DFT results

Fe4Ga3Ge (R3, no. 146) by DFT (r2SCAN) → cell volume V (hexagonal axes) 314.2 Å³, number of formula units Z 3
Cu18NiPd13 (Fm-3m, no. 225) by DFT (r2SCAN) → cell volume V 1652 Å³, number of formula units Z 4